- orthorhombic Ru2In3Pb (space group Pmna): r2SCAN+SOC volume of the unit cell 259.2 Å³, number of atoms in the cell 12